Simulation summary

compound, symmetry, case, method, result
AgRh₂Ru, P3m1, -, DFT (PBEsol), frequency of the lowest Γ-point optical mode (negative values denote imaginary frequencies) 67.68 cm^-1
Br₃Cs₂O₂Rb₅, I4/mmm, -, r2SCAN+rVV10, electric field gradient Vzz at Cs -15.2 ×10²¹ V/m²; asymmetry parameter of the electric field gradient at Cs 0.00; absolute value of the nuclear quadrupole coupling constant of cesium 1.26 MHz; highest Cs NQR frequency 0.270 MHz; electric field gradient Vzz at O -0.153 ×10²¹ V/m²; asymmetry parameter of the electric field gradient at O 0.00
AuBa₂NPt, P4/mmm, -, r2SCAN+rVV10, bulk elastic modulus 69 GPa
MgPt₂SrTi, I4̄m2, -, r2SCAN meta-GGA, minimum magnesium–platinum bond distance d_min 2.62 Å; minimum titanium–platinum bond distance d_min 2.62 Å; minimum strontium–platinum bond distance d_min 3.33 Å
InPd₂Sr, P6₃/mmc, -0.5% uniaxial strain along [11-20], HSE06 hybrid DFT, frequency of the lowest Γ-point optical mode (negative values denote imaginary frequencies) 35.95 cm^-1
C4H7N2O3PZn, P212121, -, r2SCAN+rVV10, calculated energy band gap 5.1 eV
K (110)/rock salt-structured VC (110), -, -, r2SCAN+rVV10, interface distance d_int 2.38 Å
La2BiO2, I4/mmm, -, r2SCAN meta-GGA, DOS at EF with SOC 0.18 per eV per atom
C₇H₈Br₂, P1̄, -, r2SCAN+rVV10, convex hull distance ΔE_hull 122 meV/atom; E_coh 4.50 eV/atom; D_calc 2.09 g/cm3
Fe₂Na₃Se₄, Pnma, -, r2SCAN meta-GGA, minimum iron–selenium bond distance d_min 2.40 Å; minimum sodium–selenium bond distance d_min 2.93 Å
CuO₇SrV₂, Pnma, -, r2SCAN meta-GGA, effective mass of electrons along the crystallographic b axis 4.0 m_0; electron effective mass along c 9.5 m_0
CSi₇, I4̄2m, at 2.5 GPa, DFT (PBEsol), frequency of the lowest Γ-point optical mode (negative values denote imaginary frequencies) 150.4 cm^-1; mean phonon thermal conductivity κph at a temperature of 300 K 73.98 W/m·K; 300 K lattice thermal conductivity (LTC) transverse to the c axis 77.99 W/m·K; lattice thermal conductivity κL along c at 300 K 65.97 W/m·K; Tr(κL)/3 at 300 K with zero isotopic mass variance 77.30 W/m·K
AgCsO, I4/mmm, N substituting for O (N_O), r2SCAN+rVV10 with HSE06 band edges, PL band width W(300 K) for hole capture by the -1 state 0.34 eV
Bi₂IrY₆, P6̄2m, -, r2SCAN+rVV10, maximum ρλ over the transport axes 66.5 ×10⁻¹⁶ Ω m²; transport spin polarization 51 %
Li3AuO3, P42/mnm, holes, r2SCAN + spin-orbit coupling, thermoelectric power at 300 K and a carrier density of 1e+18 cm⁻³ 665 uV/K; thermoelectric power at 300 K and a carrier density of 1e+19 cm⁻³ 466 uV/K; thermoelectric power at 300 K and a carrier density of 1e+20 cm⁻³ 271 uV/K; thermoelectric power at 300 K and a carrier density of 1e+21 cm⁻³ 95 uV/K
Br₄Li₂Mg, Cmmm, -, DFT (PBEsol), frequency of the lowest Γ-point optical mode (negative values denote imaginary frequencies) 69.84 cm^-1